Calculated properties

We ran r²SCAN on F₈Fr₄Rb₃ (C2/m, monoclinic) and found that its g(E_F) is 0.63 per eV per atom.
When CeGe₂Ni₂ (I4/mmm, tetragonal) is calculated with r²SCAN, the g(E_F) is 0.98 per eV per atom.
When Bi₄Pd₂Pt (C2/m, monoclinic) is calculated with r2SCAN+rVV10, the g(E_F) is 0.42 per eV per atom.
We ran r2SCAN+U on Ba₃Fe₂O₉Zr (P3̄m1, trigonal) and found that its g(E_F) is 0.082 per eV per atom.
We ran r²SCAN on Ca₃In₄La (R3̄m, rhombohedral) and found that its g(E_F) is 0.54 per eV per atom.
When Ce₅Si₄ (P4₁2₁2, tetragonal) is calculated with r²SCAN, the g(E_F) is 1.30 per eV per atom.
When P₆Rh₇Sc₄ (Im3̄m, cubic) is calculated with r²SCAN, the g(E_F) is 0.40 per eV per atom.
When Li4Cu3MnO8 (R-3m) is calculated with r2SCAN+U, the g(E_F) is 0.26 per eV per atom.
When AuNaTe (P6₃/mmc, hexagonal) is calculated with r2SCAN+rVV10, the g(E_F) is 0.029 per eV per atom.
We ran r²SCAN on GeHfNi₅ (P4/mmm, tetragonal) and found that its g(E_F) is 0.22 per eV per atom.
When Al₁₁FeSr (C2/m, monoclinic) is calculated with r²SCAN, the g(E_F) is 0.38 per eV per atom.
When CuY₂Zn₂ (C2/m, monoclinic) is calculated with r²SCAN, the g(E_F) is 0.71 per eV per atom.
We ran r²SCAN on AuLa₃Sn₃ (C2/m, monoclinic) and found that its g(E_F) is 0.46 per eV per atom.
When Sc2Ir3In (P-3m1) is calculated with r²SCAN, the g(E_F) is 0.071 per eV per atom.
We ran r²SCAN on AlPd₁₂Pt₃ (P4/mmm, tetragonal) and found that its g(E_F) is 1.40 per eV per atom.
When CaAg6Al6 (Immm) is calculated with r²SCAN, the g(E_F) is 0.23 per eV per atom.
When B₂DyRh₃ (P6/mmm, hexagonal) is calculated with r²SCAN, the g(E_F) is 0.35 per eV per atom.
We ran r²SCAN on B₂IrRu (P6̄m2, hexagonal) and found that its g(E_F) is 0.30 per eV per atom.
We ran r²SCAN on CCrGaNb (P3̄m1, trigonal) and found that its g(E_F) is 0.38 per eV per atom.
We ran r2SCAN+rVV10 on Br₁₂RuY₇ (R3̄, rhombohedral) and found that its g(E_F) is 0.24 per eV per atom.
When CuGa₃Zn (P1̄, triclinic) is calculated with r²SCAN, the g(E_F) is 0.22 per eV per atom.
When GaTe₄Zr₂ (C2/m, monoclinic) is calculated with r2SCAN+rVV10, the g(E_F) is 0.39 per eV per atom.
We ran r²SCAN on Fe₃Rh₄Ti (P4/mmm, tetragonal) and found that its g(E_F) is 0.96 per eV per atom.
We ran r²SCAN on Ag₅La₄Pt₂ (P2/m, monoclinic) and found that its g(E_F) is 0.64 per eV per atom.